Calculated properties

B2 ruthenium aluminide in Pm-3m, spin-orbit: if heavy; isotropic Eliashberg theory in r²SCAN; T_c from the isotropic Eliashberg equations using r2SCAN with any SOC correction applied: 0.2 K